DFT results

Within PBEsol, C15 ZrV2 is found to have a unit cell volume of 381.8 Å³ and a number of atoms in the cell of 24.

Zn3S2Te (space group P63mc, no. 186) was studied in PET-OMAD-S (machine-learned potential), where its volume of the conventional unit cell equals 263.9 Å³, its number of formula units Z equals 2 and its volume per atom equals 22.00 Å³.

Cs4MgCl6 (space group R-3c) was studied in r2SCAN+rVV10, where its cell volume (hexagonal axes, 66 atoms) equals 2266 Å³.

Ca2Mn(BO3)2 (space group C2/m, no. 12) was studied in r2SCAN+U, where its cell volume equals 237.6 Å³ and its number of formula units Z equals 2.

BaSrRuHfO6 (space group F-43m, no. 216) was studied in MACE-MPA-0 (machine-learned potential), where its cell volume V equals 549.2 Å³, its number of atoms in the cell equals 40 and its volume per atom equals 13.73 Å³.

Within r2SCAN, GdLuS3 (space group Cmcm, no. 63) is found to have a unit cell volume (20 atoms) of 445.4 Å³ and a volume per atom of 22.27 Å³.

ScAuAl (space group P-62c, no. 190) was studied in PET-OMAD-S (machine-learned potential), where its unit cell volume equals 324.7 Å³ and its number of atoms in the cell equals 18.

Within PBE, FeCoNi2 (space group Cmmm) is found to have a unit cell volume (Z = 2) of 88.80 Å³ and a volume per atom of 11.10 Å³.

Within r2SCAN, Li5MnN2 (space group P6/mmm, no. 191) is found to have a cell volume (8 atoms) of 88.80 Å³.

La5P4As (space group Immm, no. 71) was studied in r2SCAN, where its unit cell volume equals 566.7 Å³ and its number of formula units Z equals 2.

Within PBEsol, MoSi2-type Au2Al (space group I4/mmm) is found to have a unit cell volume of 96.68 Å³ and a number of atoms in the cell of 6.

Pt was studied in r2SCAN, where its conventional cell volume (4 atoms) equals 61.15 Å³ and its volume per atom equals 15.29 Å³.